With r2SCAN+U, we obtain for a chemically disordered alloy of CaV$_{0.5}$Sn$_{0.5}$O$_3$ (space group Pnma, no. 62) a site-averaged size of the atomic-sphere spin moment on vanadium of 0.78 μ_B.
With DFT-PBEsol, we obtain for tricopper antimonide (space group I4/mmm, no. 139) (keeping the Ni$_3$Sb lattice) a (ρλ)_ab of 7.292 10⁻¹⁶ Ω m² and a bulk resistivity × MFP, c direction of 7.385 10⁻¹⁶ Ω m².